Computed values

Q: What does DFT (r2SCAN) give for Ca$_2$Pt$_6$Ge in No. 12?
A: The electrons per atom (filled shells, Pt 5d) is 9.1, the band centre from the Fermi level (filled shells, Pt 5d) is -3.17 eV, the electrons per atom (filled shells, Ge 4s) is 1.4, the band centre from the Fermi level (filled shells, Ge 4s) is -9.88 eV, the electrons per atom (filled shells, Ge 4p) is 2.9 and the band centre from the Fermi level (filled shells, Ge 4p) is -4.57 eV.

Q: What does DFT (r2SCAN) give for PaTi2O6 in P-31m?
A: The electrons per atom (filled shells, Pa 6d) is 1.5, the band centre from the valence band top (filled shells, Pa 6d) is -6.29 eV, the electrons per atom (filled shells, Pa 5f) is 1.5, the band centre from the valence band top (filled shells, Pa 5f) is -4.79 eV, the electrons per atom (filled shells, Ti 3d) is 2.0 and the band centre from the valence band top (filled shells, Ti 3d) is -5.14 eV.

Q: What does r²SCAN+rVV10 give for C$_{19}$H$_{15}$ClN$_2$O in No. 2?
A: The electrons per atom (filled shells, C 2p) is 2.8, the band centre from the valence band top (filled shells, C 2p) is -5.64 eV, the electrons per atom (filled shells, H 1s) is 0.7, the band centre from the valence band top (filled shells, H 1s) is -6.73 eV, the electrons per atom (filled shells, O 2p) is 4.1 and the band centre from the valence band top (filled shells, O 2p) is -6.41 eV.

Q: What does DFT (r2SCAN) give for NiPtGe$_2$ in No. 11?
A: The electrons per atom (filled shells, Ni 3d) is 8.9, the band centre from the Fermi level (filled shells, Ni 3d) is -2.41 eV, the electrons per atom (filled shells, Pt 5d) is 8.9, the band centre from the Fermi level (filled shells, Pt 5d) is -4.36 eV, the electrons per atom (filled shells, Ge 4s) is 1.5 and the band centre from the Fermi level (filled shells, Ge 4s) is -9.28 eV.

Task: estimate the r²SCAN+U result for PbV(PO4)2 in C2/m.
Answer: electrons per atom (filled shells, P 3p) 1.0, band centre from the valence band top (filled shells, P 3p) -5.77 eV, electrons per atom (filled shells, O 2p) 5.0 and band centre from the valence band top (filled shells, O 2p) -3.57 eV

Q: What does DFT (r2SCAN) give for Ru2HfAl in P4/mmm?
A: The electrons per atom (filled shells, Ru 4d) is 7.5, the band centre from the Fermi level (filled shells, Ru 4d) is -2.15 eV, the electrons per atom (filled shells, Hf 5d) is 2.9, the band centre from the Fermi level (filled shells, Hf 5d) is -2.86 eV, the electrons per atom (filled shells, Al 3p) is 2.1 and the band centre from the Fermi level (filled shells, Al 3p) is -3.11 eV.

Q: What does DFT (r2SCAN) give for Y2CSe in R3m?
A: The electrons per atom (filled shells, Y 4d) is 1.8, the electrons per atom (filled shells, C 2p) is 3.4, the band centre from the valence band top (filled shells, C 2p) is -0.79 eV, the electrons per atom (filled shells, Se 4p) is 4.7 and the band centre from the valence band top (filled shells, Se 4p) is -2.70 eV.

Q: What does DFT (r2SCAN) give for YAgGa$_2$ in No. 62?
A: The electrons per atom (filled shells, Y 4d) is 2.2, the band centre from the Fermi level (filled shells, Y 4d) is -2.91 eV, the electrons per atom (filled shells, Ag 4d) is 9.7, the band centre from the Fermi level (filled shells, Ag 4d) is -5.72 eV, the electrons per atom (filled shells, Ga 4s) is 1.1 and the band centre from the Fermi level (filled shells, Ga 4s) is -7.21 eV.

Task: estimate the r²SCAN+U+rVV10 result for CrK2RbCl6 in P21/c.
Answer: electrons per atom (filled shells, Rb 4p) 6.0, band centre from the valence band top (filled shells, Rb 4p) -8.70 eV, electrons per atom (filled shells, K 3p) 6.0, band centre from the valence band top (filled shells, K 3p) -11.36 eV, electrons per atom (filled shells, Cr 3d) 4.4 and band centre from the valence band top (filled shells, Cr 3d) -1.73 eV

Q: What does DFT (r2SCAN) give for GdOs2CP in Cmcm?
A: The electrons per atom (filled shells, Gd 5d) is 2.2, the electrons per atom (filled shells, Gd 4f) is 7.1, the band centre from the Fermi level (filled shells, Gd 4f) is -5.21 eV, the electrons per atom (filled shells, Os 5d) is 6.7, the band centre from the Fermi level (filled shells, Os 5d) is -3.60 eV and the electrons per atom (filled shells, C 2p) is 3.1.

Q: What does r²SCAN+rVV10 give for C$_2$H$_6$O$_6$S$_2$Zn in No. 9?
A: The electrons per atom (filled shells, Zn 3d) is 10, the band centre from the valence band top (filled shells, Zn 3d) is -4.64 eV, the electrons per atom (filled shells, H 1s) is 0.5, the band centre from the valence band top (filled shells, H 1s) is -6.08 eV, the electrons per atom (filled shells, C 2p) is 2.8 and the band centre from the valence band top (filled shells, C 2p) is -5.98 eV.

Q: What does DFT (r2SCAN) give for Sr$_8$TlIn$_2$ in No. 12?
A: The electrons per atom (filled shells, In 5p) is 3.8 and the band centre from the Fermi level (filled shells, In 5p) is -0.96 eV.

Task: estimate the DFT (r2SCAN) result for MnP-type NiGe.
Answer: electrons per atom (filled shells, Ni 3d) 8.9, band centre from the Fermi level (filled shells, Ni 3d) -2.57 eV, electrons per atom (filled shells, Ge 4s) 1.5, band centre from the Fermi level (filled shells, Ge 4s) -9.19 eV, electrons per atom (filled shells, Ge 4p) 2.9 and band centre from the Fermi level (filled shells, Ge 4p) -4.19 eV

Q: What does r²SCAN+rVV10 give for Sc$_5$SnBi$_4$ in No. 87?
A: The electrons per atom (filled shells, Sc 3d) is 1.8, the band centre from the Fermi level (filled shells, Sc 3d) is -1.57 eV, the electrons per atom (filled shells, Sn 5s) is 1.5, the band centre from the Fermi level (filled shells, Sn 5s) is -7.01 eV, the electrons per atom (filled shells, Sn 5p) is 3.3 and the band centre from the Fermi level (filled shells, Sn 5p) is -1.38 eV.

Q: What does DFT (r2SCAN) give for Mn$_2$Rh$_3$Ir$_3$ in No. 47?
A: The electrons per atom (filled shells, Mn 3d) is 5.5, the band centre from the Fermi level (filled shells, Mn 3d) is -2.78 eV, the electrons per atom (filled shells, Rh 4d) is 8.2, the band centre from the Fermi level (filled shells, Rh 4d) is -2.94 eV, the electrons per atom (filled shells, Ir 5d) is 7.9 and the band centre from the Fermi level (filled shells, Ir 5d) is -3.31 eV.

Task: estimate the DFT (r2SCAN) result for Rh$_4$CuZn$_3$ in No. 139.
Answer: electrons per atom (filled shells, Rh 4d) 8.6, band centre from the Fermi level (filled shells, Rh 4d) -2.01 eV, electrons per atom (filled shells, Cu 3d) 9.7, band centre from the Fermi level (filled shells, Cu 3d) -2.59 eV, electrons per atom (filled shells, Zn 3d) 10 and band centre from the Fermi level (filled shells, Zn 3d) -6.71 eV

Task: estimate the DFT (r2SCAN) result for BaAsF$_5$ in No. 2.
Answer: electrons per atom (filled shells, F 2p) 5.7 and band centre from the valence band top (filled shells, F 2p) -2.76 eV

Q: What does r²SCAN+rVV10 give for C26H31NO4 in P1?
A: The electrons per atom (filled shells, N 2p) is 3.4 and the band centre from the valence band top (filled shells, N 2p) is -3.81 eV.

Q: What does DFT (r2SCAN) give for Na$_2$Ba$_2$B$_{10}$O$_{17}$(OH)$_2$ in No. 5?
A: The electrons per atom (filled shells, Ba 5p) is 5.9, the band centre from the valence band top (filled shells, Ba 5p) is -10.30 eV, the electrons per atom (filled shells, H 1s) is 0.4, the band centre from the valence band top (filled shells, H 1s) is -7.40 eV, the electrons per atom (filled shells, B 2p) is 1.1 and the band centre from the valence band top (filled shells, B 2p) is -5.51 eV.

Task: estimate the DFT (r2SCAN) result for Ti$_6$VSb in No. 38.
Answer: electrons per atom (filled shells, Sb 5p) 3.8 and band centre from the Fermi level (filled shells, Sb 5p) -4.18 eV

Q: What does DFT (r2SCAN) give for Sr$_2$Pt$_3$Sn$_4$Ge in No. 115?
A: The electrons per atom (filled shells, Pt 5d) is 9.2, the band centre from the Fermi level (filled shells, Pt 5d) is -3.43 eV, the electrons per atom (filled shells, Sn 5s) is 1.5, the band centre from the Fermi level (filled shells, Sn 5s) is -7.71 eV, the electrons per atom (filled shells, Sn 5p) is 2.9 and the band centre from the Fermi level (filled shells, Sn 5p) is -3.32 eV.

Task: estimate the DFT (r2SCAN) result for MgZn$_{17}$In in No. 160.
Answer: electrons per atom (filled shells, Zn 3d) 10, band centre from the Fermi level (filled shells, Zn 3d) -7.95 eV, electrons per atom (filled shells, In 5s) 1.7, band centre from the Fermi level (filled shells, In 5s) -5.62 eV, electrons per atom (filled shells, In 5p) 3.2 and band centre from the Fermi level (filled shells, In 5p) -3.62 eV

Q: What does DFT (r2SCAN) give for Ag$_4$Zn$_2$Ga$_5$ in No. 12?
A: The electrons per atom (filled shells, Ag 4d) is 9.8, the band centre from the Fermi level (filled shells, Ag 4d) is -5.35 eV, the electrons per atom (filled shells, Zn 3d) is 10, the band centre from the Fermi level (filled shells, Zn 3d) is -7.75 eV, the electrons per atom (filled shells, Ga 4s) is 1.3 and the band centre from the Fermi level (filled shells, Ga 4s) is -5.88 eV.

Q: What does DFT (r2SCAN) give for AuNi4Tm in F-43m?
A: The electrons per atom (filled shells, Tm 5d) is 2.5, the band centre from the Fermi level (filled shells, Tm 5d) is -2.82 eV, the electrons per atom (filled shells, Ni 3d) is 8.9, the band centre from the Fermi level (filled shells, Ni 3d) is -1.63 eV, the electrons per atom (filled shells, Au 5d) is 9.6 and the band centre from the Fermi level (filled shells, Au 5d) is -4.76 eV.

Q: What does r²SCAN+rVV10 give for AgSn$_2$GeTe$_4$ in No. 10?
A: The electrons per atom (filled shells, Ag 4d) is 9.9, the band centre from the Fermi level (filled shells, Ag 4d) is -4.37 eV, the electrons per atom (filled shells, Sn 5s) is 1.8, the band centre from the Fermi level (filled shells, Sn 5s) is -6.49 eV, the electrons per atom (filled shells, Sn 5p) is 2.1 and the electrons per atom (filled shells, Ge 4s) is 1.9.

Q: What does r²SCAN+rVV10 give for C$_{14}$H$_{15}$IO$_4$S in No. 2?
A: The electrons per atom (filled shells, C 2p) is 2.8, the band centre from the valence band top (filled shells, C 2p) is -4.99 eV, the electrons per atom (filled shells, H 1s) is 0.7, the band centre from the valence band top (filled shells, H 1s) is -5.28 eV, the electrons per atom (filled shells, O 2p) is 4.4 and the band centre from the valence band top (filled shells, O 2p) is -4.07 eV.

Task: estimate the r²SCAN+rVV10 result for C$_{10}$H$_4$N$_2$S$_4$ in No. 14.
Answer: electrons per atom (filled shells, C 2p) 2.6, band centre from the valence band top (filled shells, C 2p) -5.05 eV, electrons per atom (filled shells, H 1s) 0.7, band centre from the valence band top (filled shells, H 1s) -6.50 eV, electrons per atom (filled shells, N 2p) 3.5 and band centre from the valence band top (filled shells, N 2p) -3.96 eV

Task: estimate the DFT (r2SCAN) result for Er2FeC4 in Ibam.
Answer: electrons per atom (filled shells, Er 5d) 1.9, band centre from the Fermi level (filled shells, Er 5d) -3.96 eV, electrons per atom (filled shells, Fe 3d) 6.8, band centre from the Fermi level (filled shells, Fe 3d) -2.16 eV, electrons per atom (filled shells, C 2p) 3.2 and band centre from the Fermi level (filled shells, C 2p) -4.84 eV

Q: What does r²SCAN+rVV10 give for SrIn3Bi3 in P21/m?
A: The electrons per atom (filled shells, In 5s) is 1.4, the band centre from the Fermi level (filled shells, In 5s) is -4.72 eV, the electrons per atom (filled shells, In 5p) is 1.8, the electrons per atom (filled shells, Bi 6s) is 1.8, the band centre from the Fermi level (filled shells, Bi 6s) is -10.92 eV and the electrons per atom (filled shells, Bi 6p) is 3.4.

Q: What does DFT (r2SCAN) give for ZrCo8Zn3 in P3m1?
A: The electrons per atom (filled shells, Zr 4d) is 3.5, the band centre from the Fermi level (filled shells, Zr 4d) is -2.74 eV, the electrons per atom (filled shells, Co 3d) is 7.8, the band centre from the Fermi level (filled shells, Co 3d) is -2.79 eV, the electrons per atom (filled shells, Zn 3d) is 10 and the band centre from the Fermi level (filled shells, Zn 3d) is -7.42 eV.

Q: What does DFT (r2SCAN) give for WNi$_2$RhPt in No. 11?
A: The electrons per atom (filled shells, W 5d) is 4.9, the band centre from the Fermi level (filled shells, W 5d) is -3.58 eV, the electrons per atom (filled shells, Ni 3d) is 8.8, the band centre from the Fermi level (filled shells, Ni 3d) is -2.16 eV, the electrons per atom (filled shells, Rh 4d) is 8.3 and the band centre from the Fermi level (filled shells, Rh 4d) is -3.03 eV.

Q: What does r²SCAN+U give for Ag$_2$Cu$_2$F$_7$ in No. 12?
A: The electrons per atom (filled shells, Ag 4d) is 9.6, the band centre from the Fermi level (filled shells, Ag 4d) is -1.82 eV, the electrons per atom (filled shells, Cu 3d) is 9.1, the band centre from the Fermi level (filled shells, Cu 3d) is -3.45 eV, the electrons per atom (filled shells, F 2p) is 5.7 and the band centre from the Fermi level (filled shells, F 2p) is -3.91 eV.